We ran r2SCAN+rVV10 with HSE06 band edges on substitutional Cl on the S site in δ-GeS2 (16d site (0, 0.25, 0.01)) and found that its zero-phonon line for hole capture in charge state 0 is 1.94 eV, its Franck-Condon shift dFC for capture of a hole by a center of charge 0 is 0.96 eV, its mean phonon energy ħω for hole capture at q = 0 is 23 meV, its lower bound to the Huang-Rhys S factor for hole capture at a centre in charge state 0 is 41.0, its classical barrier for nonradiative hole capture in charge state 0 is 0.25 eV and its emission peak energy for radiative hole capture in charge state 0 is 0.98 eV. When substitutional Mn on the W site in monoclinic WYN3 (#11) is calculated with r2SCAN with HSE06 band edges (remark: further charges may be stable), the zero-phonon line (ZPL) for electron capture at q = 0 is 1.28 eV, the relaxation energy E_rel (electron capture, initial charge 0) is 0.63 eV, the avg. phonon energy (e⁻ capture at q = 0) is 82 meV, the lower limit on the Huang–Rhys factor for electron capture by a center of charge 0 is 7.7 and the luminescence band maximum for radiative capture of an electron by the defect with charge 0 is 0.65 eV.